Formula  Symmetry  System  Functional  Calculated surface band gap [eV]
orthorhombic BaAu2SnS4  No. 20  (011) face, AuS2 termination above 2 S  r²SCAN+rVV10  0.97
monoclinic Ge3As2P  No. 12  (20-1) face, P termination above 2 As  r²SCAN+rVV10  0.65
monoclinic HfSe2S  No. 11  (100) face, Se termination above S  r²SCAN+rVV10  0.43
hexagonal GdH3  No. 165  (10-11) face, 2 H termination above H and Gd  r2SCAN  0.30
orthorhombic MnMoTeO6  No. 18  (013) face, half a plane of O termination above half a plane of Te, O (out of MnO2), half a plane of O, Mo, half a plane of O, half a plane of O, half a plane of O, MnO (out of MnO2), half a plane of Te, MnO2, half a plane of O and Mo  r²SCAN+U+rVV10  1.91
tetragonal ordered Cd0.2Zn0.8Se  No. 119  (001) face, half a plane of Cd termination above Se  r2SCAN  1.59
monoclinic Mg2Te3O8  No. 15  (201) face, Te (out of MgTe) termination above O, O, O, O, Mg (out of MgTe), Te, MgTe, O, O, O, O, O, O, O, O, MgTe and Te  r2SCAN  3.77
rhombohedral Sr4PtO6  No. 167  (11-20) face, 2 Sr termination above 2 O  r2SCAN  2.50
cubic Ba2CoUO6  No. 225  (111) face, half a plane of Co termination above BaO3  r²SCAN+U  1.78
orthorhombic Ga(NH3)F3  No. 39  (100) face, half a plane of F termination above H  r²SCAN+rVV10  5.75
antifluorite Li2O  -  (110) face, Li2O termination above Li2O  r2SCAN  4.06
α-La2S3  -  (201) face, half a plane of S termination above S (out of LaS), half a plane of La, La (out of LaS), half a plane of S and S  r²SCAN+rVV10  1.28